Computed values

rhombohedral SrNiAuCd (R3m), (11-20) in-plane biaxial strain of +1.5% / r²SCAN / strain normal to the (11-20) plane -1.456 %
Ti3AlC2 (P63/mmc), -3% biaxial strain in the (11-20) plane / r²SCAN / strain normal to the (11-20) plane 1.394 %